DFT results

We ran r2SCAN+U on Ca3Mg2Fe(CO3)6 (No. 2) and found that its vibrational contribution to the entropy at 50 K is 24 J/(mol K), its vibrational contribution to the entropy at 100 K is 114 J/(mol K), its vibrational contribution to the entropy at 200 K is 312 J/(mol K), its vibrational contribution to the entropy at 298 K is 480 J/(mol K), its vibrational contribution to the entropy at 600 K is 861 J/(mol K) and its vibrational contribution to the entropy at 1000 K is 1194 J/(mol K).

We ran PBEsol+DMFT on NiTi (No. 157) and found that its Sommerfeld parameter γ is 7.596 mJ/(mol K²).

We ran r2SCAN meta-GGA on Na2PaHfSe4 (No. 10) and found that its E_hull is 70 meV atom⁻¹, its E_coh per atom is 4.60 eV atom⁻¹, its D(EF) is 0.40 per eV per atom, its bare Sommerfeld coefficient is 7.52 mJ/(mol K²), its crystallographic density Dx is 6.68 g/cm^3 and its formation energy with SOC is -1.467 eV atom⁻¹.

We ran r2SCAN meta-GGA on Sc5Ga2Te2 (No. 64) and found that its E_hull is 0.0 meV atom⁻¹, its E_coh per atom is 4.36 eV atom⁻¹, its D(EF) is 0.42 per eV per atom, its bare Sommerfeld coefficient is 8.91 mJ/(mol K²), its crystallographic density Dx is 5.14 g/cm^3 and its formation energy with SOC is -0.985 eV atom⁻¹.

We ran r2SCAN meta-GGA on Cr (Im-3m) and found that its heat capacity at constant pressure (T = 300 K) is 22.8 J/(mol K), its specific heat capacity at 300 K is 0.439 J/g·K and its electronic contribution to the heat capacity is 0.1 J/(mol K). When it is measured, the heat capacity is 23.3 J/(mol K) (bcc, 298 K).

We ran r2SCAN+rVV10 on Ag2HgGeTe2S2 (No. 5) and found that its vibrational contribution to the entropy at 50 K is 87.2 J/(mol K), its vibrational contribution to the entropy at 100 K is 169.6 J/(mol K), its vibrational contribution to the entropy at 200 K is 282.4 J/(mol K), its vibrational contribution to the entropy at 298 K is 356.0 J/(mol K), its vibrational contribution to the entropy at 600 K is 492.0 J/(mol K) and its vibrational contribution to the entropy at 1000 K is 592.8 J/(mol K).

We ran r2SCAN+rVV10 on C10H14B2Cl4MnN2O4 (No. 2) and found that its vibrational contribution to the entropy at 50 K is 56 J/(mol K), its vibrational contribution to the entropy at 100 K is 163 J/(mol K), its vibrational contribution to the entropy at 200 K is 340 J/(mol K), its vibrational contribution to the entropy at 298 K is 481 J/(mol K), its vibrational contribution to the entropy at 600 K is 832 J/(mol K) and its vibrational contribution to the entropy at 1000 K is 1180 J/(mol K).

We ran r2SCAN meta-GGA on ZrCrMn (No. 74) and found that its E_hull is 48 meV atom⁻¹, its E_coh per atom is 4.17 eV atom⁻¹, its D(EF) is 0.86 per eV per atom, its bare Sommerfeld coefficient is 6.09 mJ/(mol K²) and its crystallographic density Dx is 6.63 g/cm^3.

When ordered TaW0.5Mo0.5 (No. 99) is calculated with PBEsol+DMFT, the Sommerfeld parameter γ is 2.772 mJ/(mol K²).

We ran PBEsol+DMFT on Pd2NiAu (No. 123) and found that its Sommerfeld parameter γ is 30.696 mJ/(mol K²).

We ran a learned potential, harmonic, at constant volume, without any electrons' part, on a structure that the potential relaxed and DFT didn't on LiMg2Al2PTe4 (P21) and found that its harmonic heat capacity at 298 K by a learned potential is 225 J/(mol K).

We ran r2SCAN, harmonic on SrPd (Cmcm) and found that its edge wavenumber ratio ν_high/ν_low for the first gap in the r2SCAN lattice vibration spectrum (1 in the absence of a gap) is 1, its vibrational zero-point energy at the r²SCAN level is 17.6 meV atom⁻¹ and its r2SCAN vibrational entropy at 298 K is 92.6 J/(mol K).

We ran r2SCAN meta-GGA on CuMnAsS4 (No. 74) and found that its E_hull is 58 meV atom⁻¹, its E_coh per atom is 3.56 eV atom⁻¹, its D(EF) is 0.35 per eV per atom, its bare Sommerfeld coefficient is 5.67 mJ/(mol K²) and its crystallographic density Dx is 4.22 g/cm^3.

When Gd2AsBr2 (No. 164) is calculated with r2SCAN+rVV10, the E_hull is 0.0 meV atom⁻¹, the E_coh per atom is 4.85 eV atom⁻¹, the D(EF) is 0.30 per eV per atom, the bare Sommerfeld coefficient is 3.50 mJ/(mol K²) and the crystallographic density Dx is 6.37 g/cm^3.

We ran PBEsol+DMFT on PdAgO2 (No. 47) (+2% equibiaxial strain in (001), other strain components zero) and found that its Sommerfeld parameter γ is 4.328 mJ/(mol K²).

We ran r2SCAN meta-GGA on La2Pd3AlGe4 (No. 115) and found that its E_hull is 50 meV atom⁻¹, its E_coh per atom is 4.77 eV atom⁻¹, its D(EF) is 0.36 per eV per atom, its bare Sommerfeld coefficient is 8.4 mJ/(mol K²) and its crystallographic density Dx is 7.74 g/cm^3.

When Pd5Sn3 (Cmmm) is calculated with r2SCAN meta-GGA, the E_hull is 65 meV atom⁻¹, the E_coh per atom is 4.24 eV atom⁻¹, the D(EF) is 0.36 per eV per atom, the bare Sommerfeld coefficient is 6.80 mJ/(mol K²), the crystallographic density Dx is 10.77 g/cm^3 and the formation energy with SOC is -0.451 eV atom⁻¹.

We ran PBEsol+DMFT on Ir2Ni (P-3m1) (-1% uniaxial strain along [11-20]) and found that its Sommerfeld parameter γ is 10.218 mJ/(mol K²).

When TiVN2 (No. 166) is calculated with PBEsol+DMFT, the Sommerfeld parameter γ is 8.632 mJ/(mol K²).

We ran r2SCAN meta-GGA on MnFeGa (No. 194) and found that its E_hull is 27 meV atom⁻¹, its E_coh per atom is 3.72 eV atom⁻¹, its D(EF) is 0.45 per eV per atom, its bare Sommerfeld coefficient is 3.21 mJ/(mol K²) and its crystallographic density Dx is 7.57 g/cm^3.

We ran r2SCAN+rVV10 on a-Lu0.48Zr0.45Ta0.07O1.795 (remark: a learned potential made the glass) and found that its vibrational entropy at 300 K is 2.56 k_B per atom and its zero-point vibrational energy is 63.6 meV atom⁻¹.

We ran r2SCAN+rVV10 on a-Ge13Se55Te32 (remark: a learned potential made the glass) and found that its vibrational entropy at 300 K is 5.42 k_B per atom and its zero-point vibrational energy is 23.2 meV atom⁻¹.

We ran r2SCAN meta-GGA on LaPtP (No. 187) and found that its E_hull is 0.0 meV atom⁻¹, its E_coh per atom is 5.88 eV atom⁻¹, its D(EF) is 0.40 per eV per atom, its bare Sommerfeld coefficient is 2.85 mJ/(mol K²), its crystallographic density Dx is 9.52 g/cm^3 and its formation energy with SOC is -1.533 eV atom⁻¹.

When KAg2NpBr8 (No. 2) is calculated with r2SCAN+U, the E_hull is 33 meV atom⁻¹, the D(EF) is 0.16 per eV per atom, the bare Sommerfeld coefficient is 4.4 mJ/(mol K²), the crystallographic density Dx is 4.56 g/cm^3 and the Fermi-level density of states g(EF) in the presence of SOC is 0.16 per eV per atom.

We ran PET-MAD, harmonic, at constant volume, on a structure that the potential relaxed and DFT didn't on MgSn3As2Br2 (No. 164) and found that its harmonic heat capacity at 298 K by a learned potential is 193.6 J/(mol K).

We ran PBEsol+DMFT on V2TiZr2N5 (No. 160) (under uniaxial strain of -0.75% in the [0001] direction) and found that its Sommerfeld parameter γ is 42.05 mJ/(mol K²).

We ran PBEsol+DMFT on Lu2ZrRh (No. 123) and found that its Sommerfeld parameter γ is 10.096 mJ/(mol K²).

We ran PBEsol+DMFT on Ni2Co7 (No. 71) and found that its Sommerfeld parameter γ is 123.66 mJ/(mol K²).

When CaHf2P3 (No. 164) is calculated with r2SCAN meta-GGA, the E_hull is 0.0 meV atom⁻¹, the E_coh per atom is 5.61 eV atom⁻¹, the D(EF) is 0.23 per eV per atom, the bare Sommerfeld coefficient is 3.30 mJ/(mol K²), the crystallographic density Dx is 6.86 g/cm^3 and the formation energy with SOC is -1.447 eV atom⁻¹.

We ran r2SCAN meta-GGA on amorphous Co0.4Fe0.4B0.2 alloy (remark: a learned potential made the glass) and found that its vibrational entropy at 300 K is 3.04 k_B per atom and its zero-point vibrational energy is 48.4 meV atom⁻¹.

We ran r2SCAN meta-GGA on Ti4NbIr (C2/m) and found that its E_hull is 22 meV atom⁻¹, its E_coh per atom is 5.77 eV atom⁻¹, its D(EF) is 1.06 per eV per atom, its bare Sommerfeld coefficient is 14.94 mJ/(mol K²), its crystallographic density Dx is 8.09 g/cm^3 and its formation energy with SOC is -0.389 eV atom⁻¹.

When ScZrPdAu (F-43m) is calculated with r2SCAN meta-GGA, the E_hull is 79 meV atom⁻¹, the E_coh per atom is 5.00 eV atom⁻¹, the D(EF) is 0.88 per eV per atom, the bare Sommerfeld coefficient is 8.36 mJ/(mol K²), the crystallographic density Dx is 9.60 g/cm^3 and the formation energy with SOC is -0.714 eV atom⁻¹.